Simulation summary

Within HSE06, Hf4NiPd7Zn4 (space group P-43m) is found to have a cell volume V (Z = 1) of 255.2 Å³. Hf3NbC4 (space group Pm-3m) was studied in LDA, where its unit cell volume equals 93.17 Å³ and its number of atoms in the cell equals 8. MnLiAsO (space group Pmma) was studied in r²SCAN, where its conventional cell volume equals 113.9 Å³ and its number of formula units Z equals 2. Within PBEsol, FePd$_4$Mg$_5$ (space group P4/mmm) is found to have a unit cell volume (10 atoms) of 153.8 Å³. ZnSiSb$_2$ (space group I$\bar{4}$2d) was studied in r²SCAN, where its unit-cell volume (Z = 4) equals 439.4 Å³ and its volume per atom equals 27.46 Å³. LaMgNO (space group Pmc2$_1$) was studied in r2SCAN+D3(BJ)-ATM, where its volume of the conventional unit cell equals 129.7 Å³, its number of atoms in the cell equals 8 and its volume per atom equals 16.21 Å³. Within GFN1-xTB (tight binding), SiGe5 (space group P3m1) is found to have a volume of the unit cell of 143.6 Å³, a number of atoms in the cell of 6 and a volume per atom of 23.94 Å³. V$_2$Fe$_3$CoO$_{10}$ (space group C2) was studied in r2SCAN+U, where its unit cell volume equals 780.2 Å³ and its number of formula units Z equals 4. Within PBEsol, SnSi$_2$ (space group I4$_1$/amd) is found to have a unit-cell volume (Z = 4) of 292.7 Å³. OsCrSb3As (space group Pm) was studied in PET-OMat-S (machine-learned potential), where its cell volume (Z = 1) equals 127.3 Å³. Within SevenNet-l3i5+D3(BJ) (machine-learned potential), HfZrGe2O8 (space group I-4m2) is found to have a unit cell volume of 284.1 Å³ and a number of formula units Z of 2. Within HSE06, BiBaSe$_2$F (space group P4/nmm) is found to have a conventional cell volume (Z = 2) of 271.7 Å³.